Simulation summary

With DFT-LDA, we obtain for a sheet of BiSbSeTe$_{2}$ in R3m (1 layer) an energy of cleavage of 0.30 J m⁻². With DFT-LDA, we obtain for a sheet of tungstenite (WS$_{2}$) in P6$_{3}$/mmc (4 layers) an energy of cleavage of 0.30 J m⁻². With DFT-LDA, we obtain for a sheet of alpha-Bi$_{2}$Se$_{3}$ (1 layer) an energy of cleavage of 0.29 J m⁻². With PBE+D3(BJ), we obtain for a sheet of BiSbSTe$_{2}$ in R3m (2 layers) an energy of cleavage of 0.53 J m⁻². With PBE+D3(BJ), we obtain for a sheet of Janus SnSSe (1 layer) an energy of cleavage of 0.34 J m⁻². Calculations on a sheet of InGa5Te6 in Cm (2 layers) with rev-vdW-DF2 yield an energy of cleavage of 0.28 J m⁻². With MACE-MPA-0+D3(BJ) (machine-learned potential), we obtain for a sheet of Mo$_{4}$Se$_{7}$S in R3m (2 layers) an energy of cleavage of 0.53 J m⁻². Calculations on a sheet of 3R-MoSe2 in R3m (3 layers) with PBE+D3(BJ) yield an energy of cleavage of 0.57 J m⁻². Calculations on a sheet of CdH2O2 in P-3m1 (4 layers) with optB88-vdW yield an energy of cleavage of 0.61 J m⁻². With PBE+D3(BJ), we obtain for a sheet of 2H-WSSe in P63mc (3 layers) an energy of cleavage of 0.66 J m⁻². Calculations on a sheet of WMoS$_{2}$Se$_{2}$ in Cm (1 layer) with r²SCAN+rVV10 yield an energy of cleavage of 0.35 J m⁻². Calculations on a sheet of Sn2S3Se in Pm (2 layers) with PET-OMat-S+D3(BJ) (machine-learned potential) yield an energy of cleavage of 0.34 J m⁻². With r²SCAN+D3(BJ), we obtain for a sheet of HfZrS$_{4}$ in C2/m (2 layers) an energy of cleavage of 0.35 J m⁻². With SCAN, we obtain for a sheet of HfSeTe in P3m1 (3 layers) (remark: doubtful: it includes the strain energy of another functional's geometry) an energy of cleavage of 0.03 J m⁻². With rev-vdW-DF2, we obtain for a sheet of MoSeTe in Cm (2 layers) an energy of cleavage of 0.39 J m⁻². Calculations on a sheet of 1T-PtSe$_{2}$ in P$\bar{3}$m1 (3 layers) with vdW-DF-C09 yield an energy of cleavage of 0.51 J m⁻². Calculations on a sheet of BiSb$_{3}$Te$_{6}$ in Pm (2 layers) with MACE-MPA-0+D3(BJ) (machine-learned potential) yield an energy of cleavage of 0.50 J m⁻². With PBE+D3(BJ), we obtain for a sheet of WTeS in C2/m (2 layers) an energy of cleavage of 0.56 J m⁻². Calculations on a sheet of Sb$_{2}$Se$_{2}$Te in R$\bar{3}$m (2 layers) with PBE+D3(BJ) yield an energy of cleavage of 0.43 J m⁻². Calculations on a sheet of AlOCl in Pmmn (3 layers) with PBE+D3 yield an energy of cleavage of 0.24 J m⁻². With PET-MAD-S 1.6+D3(BJ) (machine-learned potential), we obtain for a sheet of GaTeCl in Pnnm (3 layers) an energy of cleavage of 0.24 J m⁻². Calculations on a sheet of ScNbS$_{4}$ in P2/m (2 layers) with optB88-vdW yield an energy of cleavage of 0.48 J m⁻². With PBE+D3, we obtain for a sheet of CdCl$_{2}$ in R$\bar{3}$m (1 layer) an energy of cleavage of 0.18 J m⁻². Calculations on a sheet of In2TeSe in R3m (3 layers) with PBE+D3(BJ) yield an energy of cleavage of 0.32 J m⁻². Calculations on a sheet of portlandite CaH$_{2}$O$_{2}$ (1 layer) with r²SCAN+D3(BJ) yield an energy of cleavage of 0.51 J m⁻². Calculations on a sheet of GeSSe in P3m1 (1 layer) with PBE+D3(BJ) yield an energy of cleavage of 0.37 J m⁻². With PBE+D3(BJ), we obtain for a sheet of GaB$_{3}$N$_{3}$As in Cm (1 layer) an energy of cleavage of 0.42 J m⁻². Calculations on a sheet of Nb3MoS8 in Cm (2 layers) with rev-vdW-DF2 yield an energy of cleavage of 0.47 J m⁻². Calculations on a sheet of 2H-WTe$_{2}$ (2 layers) with rVV10 yield an energy of cleavage of 0.48 J m⁻². Calculations on a sheet of CdCl2-type MnCl$_{2}$ (1 layer) with rev-vdW-DF2 (remark: not the ground state) yield an energy of cleavage of 0.21 J m⁻². Calculations on a sheet of TiSeTe in P3m1 (2 layers) with PBE+D3(BJ) yield an energy of cleavage of 0.60 J m⁻². With DFT-LDA, we obtain for a sheet of Cu$_{2}$STe in P4mm (3 layers) an energy of cleavage of 0.72 J m⁻².